Computed values

formula; symmetry; theory; remark; result
Zn2HgN6F6; C2/m; r²SCAN+rVV10; -; "cell volume 434.9 Å³; number of formula units Z 2"
HoVO₄ (holmium orthovanadate); I4₁/amd, No. 141; DFT (PBEsol); -; "cell volume 313.6 Å³; number of atoms in the cell 24"
LaNiO₆Br; P312, No. 149; HISS; not the ground state; "cell volume (Z = 1) 111.7 Å³; volume per atom 12.41 Å³"
GaAs (gallium arsenide); P6₃/mmc, No. 194; DFT (r2SCAN); -; "cell volume 76.49 Å³; number of atoms in the cell 4"
HfNiAs; Pnma, No. 62; DFT (r2SCAN); -; "cell volume 179.3 Å³; number of atoms in the cell 12"
ScV4C5; R-3m; DFT (PBEsol); -; "cell volume (hexagonal axes) 278.4 Å³; number of atoms in the cell 30; volume per atom 9.280 Å³"
In₃P₂Sb; F222, No. 22; PET-OMAD-S (machine-learned potential); -; cell volume (24 atoms) 677.3 Å³
CdHg₃STe₃; Pmm2, No. 25; Stillinger-Weber (force field); -; cell volume (8 atoms) 250.5 Å³
Mg₂ScPaS₆; R3, No. 146; DFT (r2SCAN); -; "cell volume (hexagonal axes, Z = 3) 660.3 Å³; volume per atom 22.01 Å³"
Sr₃Ca; Pm3̄m, No. 221; DFT (PBE); -; "cell volume 206.7 Å³; number of formula units Z 1"
Cu4ZnCdGe2Te8; C2; DFT (PBEsol); -; "cell volume 878.4 Å³; number of formula units Z 2"
PtCuGe2; Pnnm; SevenNet-l3i5 (machine-learned potential); -; cell volume (8 atoms) 134.1 Å³
α-pentatantalum trisilicide; I4/mcm, No. 140; DFT (PBEsol); -; cell volume (32 atoms) 501.3 Å³
MgZn2-type ScOs₂; -; DFT (PBEsol); -; cell volume (Z = 4) 195.4 Å³
ordered Sn₀.₅Si₀.₅Pb; P3m1, No. 156; LAK; -; "cell volume 147.7 Å³; number of atoms in the cell 4"
AgSrCO3F; P-6m2; DFT (r2SCAN); -; "cell volume 105.7 Å³; number of formula units Z 1"
LaCd3P3; P63/mmc; DFT (r2SCAN); -; "cell volume 341.5 Å³; number of atoms in the cell 14"
Ti₂Co₃Ni₂Al₃; P4mm, No. 99; CHGNet 0.3.0 (machine-learned potential); -; "cell volume 123.7 Å³; number of atoms in the cell 10; volume per atom 12.37 Å³"
Cs3CeAc2Te6; C2/m; r²SCAN+rVV10; -; "cell volume 1066 Å³; number of formula units Z 2; volume per atom 44.42 Å³"
In₄N₃P; P3m1, No. 156; DFT (PBEsol); -; "cell volume 140.9 Å³; number of formula units Z 1; volume per atom 17.61 Å³"
zircon-type ErCrO₄; -; r²SCAN+U; -; "cell volume (24 atoms) 307.2 Å³; volume per atom 12.80 Å³"
LiNbO₂ (lithium niobite); R3m, No. 160; PET-OMat-S (machine-learned potential); -; cell volume (hexagonal axes, 12 atoms) 119.4 Å³
Li2FeW2O8; P-1; r²SCAN+U; -; "cell volume (13 atoms) 138.3 Å³; volume per atom 10.64 Å³"
CsNiO₂; C2/m, No. 12; r²SCAN+U; -; "cell volume (16 atoms) 350.7 Å³; volume per atom 21.92 Å³"